{"formula": "hexagonal Cu2CoSe3", "sg": "P-6m2, no. 187", "xc": "MACE-MPA-0 (machine-learned potential)", "cell volume [Å³]": 237.1, "number of atoms in the cell": 12}
{"formula": "tetragonal FePtNi6", "sg": "P4/mmm, no. 123", "xc": "DFT (PBEsol)", "unit cell volume [Å³]": 89.10, "number of atoms in the cell": 8}
{"formula": "monoclinic Ca2Pd6Ga", "sg": "C2/m, no. 12", "xc": "DFT (r2SCAN)", "unit-cell volume [Å³]": 324.8, "number of atoms in the cell": 18}
{"formula": "cubic perovskite CaMoO3", "xc": "DFT (PBE)", "conventional cell volume (5 atoms) [Å³]": 61.69, "volume per atom [Å³]": 12.34}